We ran r2SCAN+rVV10 on the Pm-3m KNiF₃(100)/F-43m ZnS(100) interface and found that its work of separation is 0.979 J/m^2, its smallest cross-interface atomic separation is 2.02 Å and its dipole potential step across the interface is 0.392 eV.
When Pm-3m RuAl(100) on Fm-3m PbPo(100) is calculated with r2SCAN+rVV10 (remark: this method failed a lab check: work of separation), the work of separation is 2.95 J/m^2.
We ran r2SCAN+rVV10 on I4/mmm MoSi2(001) on Fm-3m BaS(100) (remark: this method failed a lab check: work of separation) and found that its work of separation is 0.660 J/m^2.
When the Fm-3m Cu(100)/P6₃mc GaN(11-20) interface is calculated with r2SCAN+rVV10 (remark: this method failed a lab check: work of separation), the work of separation is 1.84 J/m^2.
When the Fd-3m YPt₂(110)/Cmcm InBr(010) interface is calculated with r2SCAN+rVV10 (remark: this method failed a lab check: work of separation), the work of separation is 1.48 J/m^2.
When Pm-3m FeRh(110) on Pm-3m ThRh3(110) is calculated with r2SCAN+rVV10, the work of separation is 4.44 J/m^2, the smallest cross-interface atomic separation is 2.45 Å and the work function difference (film minus the substrate) is 0.71 eV.
We ran r2SCAN+rVV10 on the P-3m1 Ta₂C(10-10)/Pnma LaYO₃(110) interface (remark: this method failed a lab check: work of separation) and found that its work of separation is 2.50 J/m^2.
When the Pm-3m ScRh₃(111)/P-3m1 HfS₂(0001) interface is calculated with r2SCAN+rVV10 (remark: this method failed a lab check: work of separation), the work of separation is 1.58 J/m^2.